DFT results

Formula  Space group  Functional  Result
Ga₂AlAsTe₃  Cm, no. 8  DFT-HSE06  volume of the unit cell 404.5 Å³; number of atoms in the cell 14; volume per atom 28.90 Å³
Zn₂TiTe₄  I4̄2m, no. 121  DFT (LDA)  volume of the unit cell (Z = 2) 408.6 Å³; volume per atom 29.19 Å³
ZrSnO₄  P4̄m2, no. 115  MACE-MPA-0 (machine-learned potential)  volume of the unit cell (Z = 1) 70.62 Å³
Hg3ZnSeS2Te  Cm  DFT (LDA)  volume of the unit cell (16 atoms) 416.4 Å³
rock-salt indium nitride  Fm3̄m, no. 225  WC  volume of the unit cell (Z = 4) 102.4 Å³
Cs₂Sc₂As₂O  I4/mmm, no. 139  r2SCAN+rVV10  volume of the unit cell (14 atoms) 367.3 Å³
SrCaN2H  P-1  DFT-HSE06  volume of the unit cell 162.0 Å³; number of formula units Z 2; volume per atom 16.20 Å³
Na3SeO4F  I4/mcm  DFT (LDA)  volume of the unit cell (36 atoms) 437.2 Å³; volume per atom 12.14 Å³
Ta₂TiC₃  C2/m, no. 12  DFT-PBE  volume of the unit cell (Z = 4) 262.3 Å³
Mo₇Co₆  R3̄m, no. 166  MACE-MPA-0 (machine-learned potential)  volume of the unit cell (hexagonal axes) 508.5 Å³; number of atoms in the cell 39
ScIr₂Ga  Fm3̄m, no. 225  DFT-PBEsol  volume of the unit cell 236.4 Å³; number of atoms in the cell 16
Ru₂VO₆  P2₁/c, no. 14  r2SCAN+U  volume of the unit cell 736.6 Å³; number of atoms in the cell 72
Na₂GaH₅  C2/c, no. 15  r2SCAN+rVV10  volume of the unit cell (32 atoms) 392.3 Å³
PbLiSeF  P4/nmm, no. 129  DFT (LDA)  volume of the unit cell (8 atoms) 146.3 Å³
Sn2NbTe2  I4/mmm  vdW-DF2  volume of the unit cell 297.9 Å³; number of formula units Z 2
Sr₄Mg₄Ga₃Sn  Pm, no. 6  DFT-r2SCAN  volume of the unit cell 334.6 Å³; number of atoms in the cell 12; volume per atom 27.88 Å³
Zr₂HfO₆  P3̄m1, no. 164  DFT-PBE  volume of the unit cell (9 atoms) 99.48 Å³; volume per atom 11.05 Å³
chalcopyrite copper indium sulfide  -  DFT-r2SCAN  volume of the unit cell (Z = 4) 339.9 Å³
rubidium auride  Pm3̄m, no. 221  DFT-PBE  volume of the unit cell (Z = 1) 73.97 Å³
NaScHf₂O₆  Pmm2, no. 25  DFT-PBEsol  volume of the unit cell 133.9 Å³; number of formula units Z 1
potassium hexaboride  Pm3̄m, no. 221  vdW-DF3-opt2  volume of the unit cell 74.13 Å³; number of atoms in the cell 7; volume per atom 10.59 Å³
BaCl₄  P1̄, no. 2  r2SCAN+D3(BJ)-ATM  volume of the unit cell (10 atoms) 284.6 Å³
Ta₃CrW₂C₃  P3m1, no. 156  DFT-r2SCAN  volume of the unit cell 114.0 Å³; number of atoms in the cell 9
Nb3NiZn  I4mm  DFT-PBE  volume of the unit cell 159.8 Å³; number of formula units Z 2; volume per atom 15.98 Å³